Simulation summary

* ZnAu2TiLa (I-4m2): PBEsol+DMFT long-time d-shell moment in the paramagnet (maximum over sites) 0.521 μB, highest instantaneous on-site magnetic moment of the d electrons 1.778 μB, quasiparticle mass enhancement factor m*/m_b 1.233